DFT results

- rock-salt potassium chloride in Fm-3m, cubic: revPBE transverse optical phonon frequency at the Γ point 106 cm-1 [lab value: zone-centre TO phonon = 142 cm⁻¹ (infrared reflectivity oscillator fit)]
- tetragonal calcium tungsten oxide: r²SCAN (remark: the highest polar mode's) transverse optical phonon frequency at the Γ point 793 cm-1
- ZnTe in F-43m: r²SCAN+rVV10 transverse optical phonon frequency at the Γ point 181 cm-1 [lab value: zone-centre TO phonon = 180 cm⁻¹ (zincblende, infrared absorption)]
- zinc-blende CdTe in F-43m: r²SCAN transverse optical phonon frequency at the Γ point 136 cm-1 [lab value: zone-centre TO phonon = 4.3 THz]